Computed values

Compound  Space group  Functional  Result
Y4Po3Te  Pm-3m  mBEEF  unit cell volume (8 atoms) 247.0 Å³
SiGe  P-6m2  PET-MAD-S 1.6 (machine-learned potential)  volume of the unit cell (4 atoms) 85.54 Å³; volume per atom 21.39 Å³
PtPdNi2  R3m  SevenNet-0 (machine-learned potential)  unit cell volume (hexagonal axes) 161.1 Å³; number of atoms in the cell 12
Pb4SnS2Se3  R-3m  LDA  cell volume (hexagonal axes, Z = 3) 799.4 Å³; volume per atom 26.65 Å³
ScYAl2N4  P2/m  HSE06  unit-cell volume (8 atoms) 84.49 Å³
BaNi2Sb2  P21/m  r2SCAN  unit cell volume (10 atoms) 219.6 Å³; volume per atom 21.96 Å³
Cs2Pt3Se4  Fmmm  PBE  unit-cell volume (36 atoms) 1131 Å³; volume per atom 31.43 Å³
D022 NbAl3  I4/mmm  MACE-MPA-0 (machine-learned potential)  conventional cell volume 123.8 Å³; number of formula units Z 2
Y4Ag4Se3STe4  Pm  MACE-MPA-0 (machine-learned potential)  cell volume V 438.2 Å³; number of formula units Z 1
YRh2  Fd-3m  r2SCANh  conventional cell volume (Z = 8) 417.8 Å³; volume per atom 17.41 Å³
Th2S3-type Ti2O3  -  r2SCAN+U  unit cell volume (20 atoms) 187.6 Å³
alpha-MoSi2  -  MACE-MPA-0 (machine-learned potential)  unit cell volume 81.43 Å³; number of atoms in the cell 6
Y6AuSb2  P-62m  r2SCAN+rVV10  unit cell volume (9 atoms) 249.4 Å³; volume per atom 27.71 Å³
FeZrO4  P4/mmm  r2SCAN+U  unit-cell volume 62.22 Å³; number of formula units Z 1; volume per atom 10.37 Å³
HfSi  Cmmm  PBE  unit-cell volume (4 atoms) 70.66 Å³
Pb2FeBiO6  Fm-3m  MACE-MPA-0 (machine-learned potential)  volume of the conventional unit cell (40 atoms) 564.4 Å³